Calculated properties

We ran GGA-PBEsol on tetragonal V-Pd-Cu compound VPd3Cu2 (P4/mmm) and found that its resistivity times mean free path, ρλ (in the basal plane) is 6.854 10⁻¹⁶ Ω m², its resistivity times mean free path, ρλ (along c) is 12.94 10⁻¹⁶ Ω m², its Poisson's ratio (Hill average) is 0.336, its longitudinal speed of sound in a polycrystal is 5.290 km/s, its transverse speed of sound in a polycrystal is 2.631 km/s and its elastic Debye temperature is 371.6 K. We ran GGA-PBEsol on tetragonal Hf4GeSi (I422) and found that its resistivity times mean free path, ρλ (in the basal plane) is 27.87 10⁻¹⁶ Ω m², its resistivity times mean free path, ρλ (along c) is 10.76 10⁻¹⁶ Ω m², its Poisson's ratio (Hill average) is 0.221, its longitudinal speed of sound in a polycrystal is 4.779 km/s, its transverse speed of sound in a polycrystal is 2.861 km/s and its elastic Debye temperature is 356.5 K. When tetragonal Mg-La-Zn compound MgLa2Zn (P4/mmm) is calculated with r²SCAN, the resistivity times mean free path, ρλ (in the basal plane) is 21.39 10⁻¹⁶ Ω m² and the resistivity times mean free path, ρλ (along c) is 13.97 10⁻¹⁶ Ω m². We ran r²SCAN on hexagonal Sr-Ga compound SrGa2 (P6/mmm) and found that its resistivity times mean free path, ρλ (in the basal plane) is 17.09 10⁻¹⁶ Ω m² and its resistivity times mean free path, ρλ (along c) is 38.39 10⁻¹⁶ Ω m². When tetragonal Au-Ag-In compound AuAg2In (I4/mmm) is calculated with r²SCAN, the resistivity times mean free path, ρλ (in the basal plane) is 9.324 10⁻¹⁶ Ω m² and the resistivity times mean free path, ρλ (along c) is 12.55 10⁻¹⁶ Ω m². We ran optB86b-vdW on Ta (Im-3m) (-1.5% biaxial strain in the (111) plane, other dimensions held) and found that its resistivity times mean free path, ρλ (in the basal plane) is 4.068 10⁻¹⁶ Ω m², its resistivity times mean free path, ρλ (along c) is 4.011 10⁻¹⁶ Ω m², its energy relative to the unstrained cell is 11.69 meV/atom and its mean in-plane stress, positive in tension is -7.131 GPa. We ran GGA-PBEsol on hexagonal Zr-Ni-Zn compound ZrNi2Zn3 (P6/mmm) and found that its resistivity times mean free path, ρλ (in the basal plane) is 13.49 10⁻¹⁶ Ω m², its resistivity times mean free path, ρλ (along c) is 7.949 10⁻¹⁶ Ω m², its Poisson's ratio (Hill average) is 0.309, its longitudinal speed of sound in a polycrystal is 5.432 km/s, its transverse speed of sound in a polycrystal is 2.857 km/s and its elastic Debye temperature is 396.7 K. When hexagonal VTaCO (P-6m2) is calculated with r²SCAN, the resistivity times mean free path, ρλ (in the basal plane) is 11.96 10⁻¹⁶ Ω m² and the resistivity times mean free path, ρλ (along c) is 9.030 10⁻¹⁶ Ω m². We ran LDA on NiAu3 (P4/mmm) and found that its resistivity times mean free path, ρλ (in the basal plane) is 10.10 10⁻¹⁶ Ω m² and its resistivity times mean free path, ρλ (along c) is 9.935 10⁻¹⁶ Ω m². We ran GGA-PBEsol on trigonal zirconium tungsten nitride (Zr2WN3) (P-3m1) and found that its resistivity times mean free path, ρλ (in the basal plane) is 6.564 10⁻¹⁶ Ω m², its resistivity times mean free path, ρλ (along c) is 8.358 10⁻¹⁶ Ω m², its Poisson's ratio (Hill average) is 0.310, its longitudinal speed of sound in a polycrystal is 6.870 km/s, its transverse speed of sound in a polycrystal is 3.604 km/s and its elastic Debye temperature is 538.1 K.